amorphous Zn–Al–In–O (22.7 at.% Zn, 12.5 at.% Al, 9.4 at.% In and 55.5 at.% O)
functional: r2SCAN with HSE06's shift
remark: a learned potential made the glass
refractive index at 633 nm: 1.943

amorphous BN (atomic ratio B:N = 57:43, mass density 2.684 g cm⁻³)
functional: r2SCAN with HSE06's shift
remark: a learned potential made the glass; this method failed a lab check: refractive index
refractive index at 633 nm: 2.523